Simulation summary

r2SCAN meta-GGA run on AgAlS2 in No. 156 finished: maximum piezoelectric energy-harvesting figure of merit (FOM) = 13.9 GPa
r2SCAN+rVV10 and r2SCAN run on C8H4O4Sn in No. 5 finished: maximum piezoelectric energy-harvesting figure of merit (FOM) = 0.87 GPa